When Ir3Co5 (Cmmm) is calculated with r²SCAN (remark: metallic, and in good metals electrons carry most of the heat), the B/G ratio is 2.16, the P-wave velocity VP is 5.18 km s⁻¹, the transverse acoustic velocity is 2.77 km s⁻¹, the mean sound speed is 3.10 km s⁻¹, the θ_Debye is 397 K and the amorphous limit of the lattice thermal conductivity is 1.1 W/m-K.